Computed values

According to PET-OMAD-S+D3(BJ) (machine-learned potential), ScGaO3 [Cm, monoclinic] has a cell volume (Z = 4) of 218.2 Å³.
According to r2SCAN, Ti32CuC28 [R32] has a volume of the unit cell (hexagonal axes, 183 atoms) of 1987 Å³.
At the r2SCAN level, TiMoN2 [Pmmn, orthorhombic] shows a unit cell volume of 77.28 Å³, a number of atoms in the cell of 8 and a volume per atom of 9.660 Å³.
At the r2SCAN level, spinel Ni2GeO4 shows a cell volume V (56 atoms) of 556.7 Å³.